At the r2SCAN level, the silver chromium titanium sulfide Ag3Cr3TiS8 (space group #8) shows a CBM effective mass of 1.50 m_0.
At the r²SCAN+rVV10 level, Tl2ZnSnSe4 (space group I-42m) shows a CBM effective mass of 0.43 m_0.
At the AM05 level, C4Br2F6Te (space group #15) shows a CBM effective mass of 3.26 m_0.
According to r²SCAN+rVV10, the francium sodium cadmium selenide FrNaCdSe2 (space group #119) has a CBM effective mass of 0.20 m_0.
According to r2SCAN, EuAl3(BO3)4 (space group C2) has a CBM effective mass of 30.00 m_0.
According to r²SCAN+rVV10, the copper vanadium fluoride CuV2F12 (space group #2) has a CBM effective mass of 14.00 m_0.
According to r²SCAN+rVV10, K2ZnSbH (space group P21/m) has a CBM effective mass of 0.77 m_0.
At the r2SCAN level, the Nb-Pt-Ga compound NbPtGa (space group #216) shows a CBM effective mass of 0.15 m_0.